Within DFT (r2SCAN), an interstitial Al atom in HfNZr₂ in Cmc2₁ is found to have an interstitial aluminum binding energy of -1.97 eV, an insertion voltage for a single Al atom of -0.66 V, a relaxation volume of one Al interstitial of 21.1 Å^3 and a net spin moment change of the simulation cell after inserting one aluminum atom of 0.00 μ_B.

Within DFT-PBEsol, Co4GeSi in P4/mmm (on the lattice of Pt4GeSi) is found to have a net spin moment of 0.56 μ_B/atom.

Within DFT (r2SCAN), BClGd₄O₇ in P2₁/c is found to have an oxygen 2p occupation number per atom of 4.9, a centre of gravity of the occupied O 2p states with respect to the top of the valence band of -1.94 eV, a chlorine 3p occupation number per atom of 5.5 and a centre of gravity of the occupied Cl 3p states with respect to the top of the valence band of -2.24 eV.

Within DFT (r2SCAN), Au₉LaPd₃ in C2/m is found to have a gold 5d occupation number per atom of 9.7 and an Au 5d-band center vs. EF (occupied states) of -4.19 eV.

La8AsTe4S3 in R-3m was studied in r2SCAN+rVV10, where its density of states at the Fermi level with spin-orbit coupling equals 0.37 per eV per atom.

Within r2SCAN+U, Ni₇O₂₁Sr₉ in P1 is found to have an E_hull of 10 meV/atom and a D_calc of 5.49 g/cm³.

Pr2Co15Al2 in R-3m was studied in DFT (r2SCAN), where its principal EFG component Vzz at the Al site equals 0.62 ×10²¹ V/m², its η of the EFG at Al equals 0.00, its modulus of the aluminum nuclear quadrupole coupling e²Qq/h equals 2.21 MHz and its position of the highest-frequency peak in the aluminum NQR spectrum equals 0.663 MHz.

Within DFT-PBEsol, Al₂Li₂S₃Se in P1 (remark: doubtful: it relaxed to a cell whose proportions differ from the given one's by over 8%) is found to have an atomic volume of 20.5 Å3/atom.

Fr₂O₄Rh₃ in Fmmm was studied in DFT (r2SCAN), where its Fermi-level DOS projected onto Rh 4d orbitals (per eV per Rh atom) equals 0.55 and its Fermi-level DOS projected onto O 2p orbitals (per eV per O atom) equals 0.12.

Within r2SCAN+rVV10, AcCeIN₂ in P2₁/m is found to have an actinium 5f occupation number per atom of 0.4, a centre of gravity of the occupied Ac 5f states with respect to the top of the valence band of -1.96 eV, a nitrogen 2p occupation number per atom of 3.7, a centre of gravity of the occupied N 2p states with respect to the top of the valence band of -1.35 eV, an iodine 5p occupation number per atom of 5.2 and a centre of gravity of the occupied I 5p states with respect to the top of the valence band of -3.19 eV.

Within r2SCAN+rVV10, AlAuS₂ in C2/c is found to have a principal EFG component Vzz at the Al site of -1.49 ×10²¹ V/m², a η of the EFG at Al of 0.48, a modulus of the aluminum nuclear quadrupole coupling e²Qq/h of 5.30 MHz, a position of the highest-frequency peak in the aluminum NQR spectrum of 1.53 MHz, a principal EFG component Vzz at the S site of 5.64 ×10²¹ V/m² and a η of the EFG at S of 0.96.

CS₅Ta₄ in C2/m was studied in DFT (r2SCAN), where its atomic volume equals 17.2 Å3/atom.

Ni₂SeSnTe₂ in P2₁ was studied in DFT (r2SCAN), where its enthalpy of formation equals -0.24 eV atom⁻¹.

BaF₁₂Rb₂V₃ in C2/m was studied in r2SCAN+U, where its nearest-neighbour bond length d(V–F) equals 1.88 Å, its nearest-neighbour bond length d(Ba–F) equals 2.64 Å and its nearest-neighbour bond length d(Rb–F) equals 2.68 Å.

Within DFT-PBEsol, NbV4Ge in Cmmm is found to have an enthalpy of formation of -0.15 eV atom⁻¹.

Within r2SCAN+rVV10, SrS2 in Immm is found to have an electron density-of-states effective mass of 2.4 m₀, an effective density of states in the conduction band at 300 K of 9.2e+19 cm^-3, a CB1–CB2 separation of 2.77 eV, a hole eff. mass of 0.61 m₀, a mh* (DOS) of 1.1 m₀ and a Nv at 300 K of 3.1e+19 cm^-3.

Cu₃PS₂Se₂ in Pmn2₁ was studied in DFT (r2SCAN), where its enthalpy of formation equals -0.27 eV atom⁻¹.

GePd₅Sc₆ in Immm was studied in DFT (r2SCAN) (remark: metallic, and in good metals electrons carry most of the heat), where its Pugh ratio (K/G) equals 3.29, its longitudinal sound velocity equals 4.92 km s⁻¹, its sound velocity vT (shear mode) equals 2.29 km s⁻¹, its average speed of sound equals 2.58 km s⁻¹, its ΘD equals 293 K and its minimal lattice thermal conductivity (k_min) equals 0.77 W/m·K.

GeO₃Sr in C2/c (at T = 300 K) was studied in DFT (r2SCAN), where its upper cut-off frequency enclosing 50% of the integrated spectral thermal conductivity κ(ω) for 100 nm grains equals 69 1/cm and its upper cut-off frequency enclosing 90% of the integrated spectral thermal conductivity κ(ω) for 100 nm grains equals 359 1/cm.

Within DFT-PBEsol, Ge₄Hf₃Ru₈V in Pm3̄m is found to have a largest atom-resolved magnetic moment of 0.93 μ_B, a saturation magnetic polarisation Js of 0.05 T, an absolute spin polarisation at the Fermi level of 78 % and a FM stabilisation energy against the most favourable competing order of 15 meV per magnetic atom.

Al₃La₂Sn in Pmm2 was studied in hybrid DFT (HSE06), where its N(E) within ~0.2 eV of EF equals 0.332 states/eV per atom.

Sr3AgGa2 in Cmmm was studied in DFT (r2SCAN), where its absorption cross section per unit volume of a small sphere in water from 400 to 700 nm equals 33 μm²/μm³ and its absorption cross section per unit volume of a small sphere in water from 700 to 1350 nm equals 6.0 μm²/μm³.

CrMg₂Mn₃S₈ in C2/m was studied in DFT (r2SCAN), where its Fermi-level DOS projected onto Mn 3d orbitals (per eV per Mn atom) equals 0.31, its Fermi-level DOS projected onto Cr 3d orbitals (per eV per Cr atom) equals 0.061 and its Fermi-level DOS projected onto S 3p orbitals (per eV per S atom) equals 0.20.

CrLaMnO₆ in P3̄1c was studied in r2SCAN + spin-orbit coupling, where its spin contribution to the magnetization equals 0.42 T.

TiIr2 in Cmmm was studied in r2SCAN+D3(BJ)-ATM, where its enthalpy of formation equals -0.86 eV atom⁻¹.

Within DFT-PBEsol, the (100) surface of Co₂NbSb₂Sc in Pmn2₁ (thickness t = 10.5 Å) (remark: doubtful: the gap is so narrow that the bands may be crossed or inverted) is found to have a calculated direct gap Eg,dir of 0.089 eV.

PtRu₃ in I4/mmm was studied in PBEsol+DMFT, where its largest paramagnetic-state d-shell local moment at long times equals 0.139 μ_B, its largest unscreened (instantaneous) d-shell local moment equals 1.592 μ_B and its quasiparticle mass enhancement equals 1.208.

Within DFT (r2SCAN), CuAsO2 in C2 is found to have a valence-band hole effective mass at an angle of 6° to the reciprocal axis a* of 0.57 m₀, an effective hole mass parallel to b of 1.9 m₀ and a hole effective mass at 6° from the c axis of 7.8 m₀.

Within r2SCAN+rVV10, Tl2HgCl3F in Immm is found to have an enthalpy of formation of -1.21 eV atom⁻¹.

Within r2SCAN+rVV10, CaNb₂O₄(100) on top of PbS(100) is found to have a shortest nearest-neighbour distance across the interface of 2.52 Å and a potential step due to the interface dipole of 0.08 eV.

Within r2SCAN+rVV10 shifted to the HSE06 gap, Cl₇Cu₂Sr₂ in C2/m is found to have a calculated excess of the optical onset over the energy gap of 0.00 eV, a photon energy hν at the 10 per micron onset of direct absorption of 1.44 eV, an optical absorption coefficient for vertical transitions at a wavelength of 589 nm of 0.078 per μm and an ideal solar cell efficiency for a 0.5 μm thick absorber with direct absorption only of 24.3 %.

Within DFT (r2SCAN), O₇P₂SnZn in P1̄ is found to have a VB1–VB2 splitting of 0.76 eV.